First-principles data

Formula & Symmetry & Method & Result \\
\hline
chalcopyrite CuAlS2 & I-42d & r2SCAN & valence-band DOS effective mass 1.456 m0; energy separation to the next band at the valence band maximum 0.17 eV \\
LiHf$_{2}$N$_{3}$ & Immm & PBE & valence-band DOS effective mass 0.792 m0; energy separation to the next band at the valence band maximum 0.34 eV \\
zirconium diiodide & R3m & r2SCAN+rVV10 & valence-band DOS effective mass 2.761 m0; energy separation to the next band at the valence band maximum 3.00 eV; contrast in directionality between electrons and holes 12.3; average effective mass of the heavier carrier 0.62 m0 \\